cubic Rb4LiMn3Br12 [Im-3m] by HSE06 -> highest Mn on-site moment magnitude within atom-centered spheres 4.39 Bohr magnetons
cubic Li4MnH6 [Im-3m] by HSE06 -> highest Mn on-site moment magnitude within atom-centered spheres 0.76 Bohr magnetons
triclinic Mo2Si4O7(PO4)4 [P-1] by HSE06 -> highest Mo on-site moment magnitude within atom-centered spheres 0.42 Bohr magnetons
triclinic SrBi7Ti6O24 [P1] by HSE06 -> highest O on-site moment magnitude within atom-centered spheres 0.24 Bohr magnetons
monoclinic KCe3S6 [P2_1/m] by HSE06 -> highest Ce on-site moment magnitude within atom-centered spheres 0.96 Bohr magnetons
trigonal NiTh(PO4)2 [P-3m1] by HSE06 -> highest Ni on-site moment magnitude within atom-centered spheres 1.76 Bohr magnetons
orthorhombic Mg2FeO4 [Cmmm] by HSE06 -> highest Fe on-site moment magnitude within atom-centered spheres 1.91 Bohr magnetons
orthorhombic CaMg14MnO16 [Pmmm] by HSE06 -> highest Mn on-site moment magnitude within atom-centered spheres 4.11 Bohr magnetons